orthorhombic Sr2SnS3F2 [Pnma], T/K = 600 by r2SCAN → median phonon MFP for thermal transport 13 nm, median vg (heat carriers) 2.4 km/s, median heat-carrier lifetime 4.1 ps
triclinic NaEuP3O9 [P-1] by r2SCAN → volume per atom 13.1 Å3/atom
trigonal HgCdS2 [P3m1] by r²SCAN+rVV10 → EFG tensor eigenvalue Vzz for Cd 0.93 ×10²¹ V/m², η of the EFG at Cd 0.00
orthorhombic holmium(III) sulfide (Ho2S3) [Pnma] by r²SCAN shifted to the HSE06 gap (remark: 4f levels left out) → calculated absorption onset relative to the band gap 0.71 eV, direct optical absorption onset E_onset at 10 μm⁻¹ 2.84 eV, α_direct at λ = 589 nm 1.2 per μm, ideal solar cell efficiency for a 0.5 μm thick absorber with direct absorption only 13.9 %